{"compound": "ThAgPO", "space_group": "P4/nmm", "method": "r2SCAN meta-GGA", "phonon free energy at 50 K [meV/atom]": 38, "phonon free energy at 100 K [meV/atom]": 34, "phonon free energy at 200 K [meV/atom]": 16, "phonon free energy at 298 K [meV/atom]": -12, "phonon free energy at 600 K [meV/atom]": -139, "phonon free energy at 1000 K [meV/atom]": -366}
{"compound": "Mn2Fe3Sn(PO4)6", "space_group": "No. 1", "system": "119Sn Mössbauer parameters", "method": "r2SCAN meta-GGA", "Sn isomer shift δ (vs. CaSnO3 or SnO2) [mm/s]": -0.25, "tin quadrupole splitting Δ [mm/s]": -0.30, "zz component of the Sn electric-field-gradient tensor in its principal axis system [×10²¹ V/m²]": 3.26, "asymmetry parameter of the electric field gradient at Sn": 0.80}